DFT results

| formula | space group | theory | result |
|---|---|---|---|
| AuCuY2O4 | P-6m2, no. 187 | r2SCAN | number of electrons in occupied 2p states per O atom 5.0; mean energy of the filled oxygen 2p states measured from the valence band edge -3.59 eV |
| Mn5VP6O24 | P1, no. 1 | r²SCAN+U | number of electrons in occupied 2p states per O atom 5.0; mean energy of the filled oxygen 2p states measured from the valence band edge -3.74 eV |
| In4La3Ge | I4/mcm, no. 140 | r2SCAN | number of electrons in occupied 5p states per In atom 2.0; EF-referenced center of mass of the occupied In 5p partial DOS -1.96 eV; number of electrons in occupied 4s states per Ge atom 1.4; EF-referenced center of mass of the occupied Ge 4s partial DOS -7.51 eV; number of electrons in occupied 4p states per Ge atom 2.7; EF-referenced center of mass of the occupied Ge 4p partial DOS -1.27 eV |
| BaPbSn2Se4 | P2/m | r²SCAN+rVV10 | number of electrons in occupied 5p states per Ba atom 6.0; mean energy of the filled barium 5p states measured from the valence band edge -13.00 eV; number of electrons in occupied 6s states per Pb atom 1.9; mean energy of the filled lead 6s states measured from the valence band edge -7.94 eV; number of electrons in occupied 6p states per Pb atom 1.7; number of electrons in occupied 5s states per Sn atom 1.9 |
| Ba2MnTe3 | Pnma | r²SCAN+rVV10 | number of electrons in occupied 5p states per Ba atom 6.0; mean energy of the filled barium 5p states measured from the valence band edge -13.02 eV; number of electrons in occupied 3d states per Mn atom 5.4; mean energy of the filled manganese 3d states measured from the valence band edge -2.94 eV; number of electrons in occupied 5s states per Te atom 1.9; mean energy of the filled tellurium 5s states measured from the valence band edge -10.10 eV |
| Au2Gd5Sb | I4/mcm, no. 140 | r2SCAN | number of electrons in occupied 5d states per Gd atom 2.2; EF-referenced center of mass of the occupied Gd 5d partial DOS -1.91 eV; number of electrons in occupied 4f states per Gd atom 7.0; EF-referenced center of mass of the occupied Gd 4f partial DOS -5.79 eV; number of electrons in occupied 5d states per Au atom 9.5; EF-referenced center of mass of the occupied Au 5d partial DOS -5.14 eV |
| AgCs2F6 | I4/mmm, no. 139 | r2SCAN | number of electrons in occupied 5p states per Cs atom 6.0; mean energy of the filled cesium 5p states measured from the valence band edge -5.22 eV; number of electrons in occupied 4d states per Ag atom 8.6; mean energy of the filled silver 4d states measured from the valence band edge -5.06 eV; number of electrons in occupied 2p states per F atom 5.6; mean energy of the filled fluorine 2p states measured from the valence band edge -2.47 eV |
| Cu3Se2Br | Cc | r2SCAN | number of electrons in occupied 3d states per Cu atom 9.6; EF-referenced center of mass of the occupied Cu 3d partial DOS -2.22 eV; number of electrons in occupied 4p states per Se atom 4.8; EF-referenced center of mass of the occupied Se 4p partial DOS -3.19 eV; number of electrons in occupied 4p states per Br atom 5.5; EF-referenced center of mass of the occupied Br 4p partial DOS -4.10 eV |
| Ga2In4Sr | Cmmm, no. 65 | r2SCAN | number of electrons in occupied 5s states per In atom 1.2; EF-referenced center of mass of the occupied In 5s partial DOS -5.10 eV; number of electrons in occupied 5p states per In atom 1.9; EF-referenced center of mass of the occupied In 5p partial DOS -3.72 eV; number of electrons in occupied 4s states per Ga atom 1.2; EF-referenced center of mass of the occupied Ga 4s partial DOS -6.38 eV |
| Ga3Au2Sc3 | P-62m, no. 189 | r2SCAN | number of electrons in occupied 3d states per Sc atom 1.9; EF-referenced center of mass of the occupied Sc 3d partial DOS -2.33 eV; number of electrons in occupied 5d states per Au atom 9.5; EF-referenced center of mass of the occupied Au 5d partial DOS -5.66 eV; number of electrons in occupied 4s states per Ga atom 1.3; EF-referenced center of mass of the occupied Ga 4s partial DOS -6.31 eV |
| K2Cs4SbAs | P-6m2, no. 187 | r²SCAN+rVV10 | number of electrons in occupied 5p states per Sb atom 4.8; mean energy of the filled antimony 5p states measured from the valence band edge -0.44 eV; number of electrons in occupied 4s states per As atom 1.8; mean energy of the filled arsenic 4s states measured from the valence band edge -8.34 eV; number of electrons in occupied 4p states per As atom 4.7; mean energy of the filled arsenic 4p states measured from the valence band edge -0.32 eV |
| ZnRh2YCa | Imm2, no. 44 | r2SCAN | number of electrons in occupied 4d states per Y atom 2.0; EF-referenced center of mass of the occupied Y 4d partial DOS -2.28 eV; number of electrons in occupied 4d states per Rh atom 8.7; EF-referenced center of mass of the occupied Rh 4d partial DOS -2.10 eV; number of electrons in occupied 3d states per Zn atom 10; EF-referenced center of mass of the occupied Zn 3d partial DOS -7.10 eV |
| Al4Au7Y3 | C2/m, no. 12 | r2SCAN | number of electrons in occupied 4d states per Y atom 2.1; EF-referenced center of mass of the occupied Y 4d partial DOS -2.74 eV; number of electrons in occupied 5d states per Au atom 9.6; EF-referenced center of mass of the occupied Au 5d partial DOS -5.29 eV; number of electrons in occupied 3p states per Al atom 2.5; EF-referenced center of mass of the occupied Al 3p partial DOS -3.35 eV |
| CsSb2F11 | P21/c | r2SCAN | number of electrons in occupied 5p states per Cs atom 6.0; mean energy of the filled cesium 5p states measured from the valence band edge -2.92 eV; number of electrons in occupied 5s states per Sb atom 0.6; mean energy of the filled antimony 5s states measured from the valence band edge -6.62 eV; number of electrons in occupied 5p states per Sb atom 0.8; mean energy of the filled antimony 5p states measured from the valence band edge -3.30 eV |
| C19H15F3N2 | P-1, no. 2 | r²SCAN+rVV10 | number of electrons in occupied 2p states per C atom 2.7; mean energy of the filled carbon 2p states measured from the valence band edge -5.37 eV; number of electrons in occupied 1s states per H atom 0.7; mean energy of the filled hydrogen 1s states measured from the valence band edge -6.09 eV; number of electrons in occupied 2p states per N atom 3.2; mean energy of the filled nitrogen 2p states measured from the valence band edge -4.57 eV |
| AgSn(SO4)2 | R-3 | r2SCAN | number of electrons in occupied 3p states per S atom 1.2; mean energy of the filled sulfur 3p states measured from the valence band edge -8.32 eV; number of electrons in occupied 2p states per O atom 4.8; mean energy of the filled oxygen 2p states measured from the valence band edge -5.16 eV |
| TlFe13Pr6 | I4/mcm, no. 140 | r2SCAN | number of electrons in occupied 6p states per Tl atom 2.4; EF-referenced center of mass of the occupied Tl 6p partial DOS -1.21 eV |
| Co2SrF6 | P-31m, no. 162 | r²SCAN+U | number of electrons in occupied 3d states per Co atom 7.1; mean energy of the filled cobalt 3d states measured from the valence band edge -2.13 eV; number of electrons in occupied 2p states per F atom 5.8; mean energy of the filled fluorine 2p states measured from the valence band edge -3.91 eV |
| VRbCsSe3 | C2/m, no. 12 | r²SCAN+rVV10 | number of electrons in occupied 5p states per Cs atom 6.0; mean energy of the filled cesium 5p states measured from the valence band edge -8.57 eV; number of electrons in occupied 4p states per Rb atom 6.0; mean energy of the filled rubidium 4p states measured from the valence band edge -11.08 eV; number of electrons in occupied 3d states per V atom 3.8; mean energy of the filled vanadium 3d states measured from the valence band edge -2.19 eV |
| SnGa3LaS7 | P21/c, no. 14 | r2SCAN | number of electrons in occupied 5s states per Sn atom 1.9; mean energy of the filled tin 5s states measured from the valence band edge -4.74 eV; number of electrons in occupied 5p states per Sn atom 1.6; number of electrons in occupied 3p states per S atom 4.7; mean energy of the filled sulfur 3p states measured from the valence band edge -2.45 eV |
| GaAgSr2F8 | C2/m, no. 12 | r2SCAN | number of electrons in occupied 4d states per Ag atom 9.8; mean energy of the filled silver 4d states measured from the valence band edge -1.31 eV; number of electrons in occupied 4s states per Ga atom 0.4; mean energy of the filled gallium 4s states measured from the valence band edge -7.08 eV; number of electrons in occupied 4p states per Ga atom 0.5; mean energy of the filled gallium 4p states measured from the valence band edge -5.21 eV |
| PtPd4Fe2 | Immm, no. 71 | r2SCAN | number of electrons in occupied 3d states per Fe atom 6.4; EF-referenced center of mass of the occupied Fe 3d partial DOS -3.68 eV; number of electrons in occupied 4d states per Pd atom 9.3; EF-referenced center of mass of the occupied Pd 4d partial DOS -2.94 eV; number of electrons in occupied 5d states per Pt atom 9.0; EF-referenced center of mass of the occupied Pt 5d partial DOS -3.32 eV |
| In2MnZnF6 | Fm-3m, no. 225 | r²SCAN+U | number of electrons in occupied 3d states per Zn atom 10; mean energy of the filled zinc 3d states measured from the valence band edge -4.74 eV; number of electrons in occupied 3d states per Mn atom 5.1; mean energy of the filled manganese 3d states measured from the valence band edge -1.97 eV; number of electrons in occupied 5s states per In atom 1.9; mean energy of the filled indium 5s states measured from the valence band edge -1.36 eV |
| TiCuGe2 | P4/nmm | r2SCAN | number of electrons in occupied 3d states per Ti atom 3.0; EF-referenced center of mass of the occupied Ti 3d partial DOS -1.75 eV; number of electrons in occupied 3d states per Cu atom 9.7; EF-referenced center of mass of the occupied Cu 3d partial DOS -3.41 eV; number of electrons in occupied 4s states per Ge atom 1.4; EF-referenced center of mass of the occupied Ge 4s partial DOS -8.77 eV |